First-principles data

r²SCAN predicts that Ba2Ga3Si in Fmmm has a resistivity–mean free path product along the worst axis of 76.2 ×10⁻¹⁶ Ω m².
r²SCAN gives BaRu2Si2 in I4/mmm a resistivity–mean free path product along the worst axis of 37.6 ×10⁻¹⁶ Ω m².